Simulation summary

1. CaYBiSe₄ in P2/m, No. 10: r²SCAN+rVV10 shear elastic modulus 29.0 GPa, modulus of elasticity in tension 71.7 GPa, ν 0.24, density 5.47 g/cm³, B 44.5 GPa, AU 0.69
2. Hf₄InC₂As in P6̄m2, No. 187: r2SCAN shear elastic modulus 101 GPa, modulus of elasticity in tension 248 GPa, ν 0.23, density 11.5 g/cm³, B 153 GPa, AU 0.02
3. CaCuF₅ in C2/c, No. 15: r2SCAN shear elastic modulus 32.7 GPa, modulus of elasticity in tension 85.5 GPa, ν 0.31, density 3.42 g/cm³, B 73.5 GPa, AU 4.5
4. Nd₃AsTe₃ in R3c, No. 161: r²SCAN+rVV10 shear elastic modulus 33 GPa, modulus of elasticity in tension 84 GPa
5. Er₆RuPd₂ in P6̄2m, No. 189: r2SCAN shear elastic modulus 13 GPa, modulus of elasticity in tension 37 GPa
6. Ba₆AuScHf₄O₁₈ in Immm, No. 71: r2SCAN shear elastic modulus 99 GPa, modulus of elasticity in tension 247 GPa
7. Gd₉Ti₆NbO₂₈ in Pm, No. 6: r2SCAN shear elastic modulus 81 GPa, modulus of elasticity in tension 206 GPa
8. Ti₂WC₂N in P6₃/mmc, No. 194: r2SCAN shear elastic modulus 198 GPa, modulus of elasticity in tension 491 GPa
9. La₂Ir₄CuGe₃ in P4̄m2, No. 115: r2SCAN shear elastic modulus 52.0 GPa, modulus of elasticity in tension 141 GPa, ν 0.35, density 12 g/cm³, B 161 GPa, AU 0.05
10. Mn₄SnTe₈ in R3̄m, No. 166: r²SCAN+rVV10 shear elastic modulus 16.6 GPa, modulus of elasticity in tension 41.8 GPa, ν 0.26, density 5.97 g/cm³, B 28.3 GPa, AU 1.1
11. BaIn₄Te₇ in Pmn2₁, No. 31: r²SCAN+rVV10 shear elastic modulus 5 GPa, modulus of elasticity in tension 14 GPa
12. CaPtIn2 in Cmcm: r2SCAN shear elastic modulus 33.2 GPa, modulus of elasticity in tension 86.9 GPa, ν 0.31, density 8.51 g/cm³, B 74.4 GPa, AU 0.68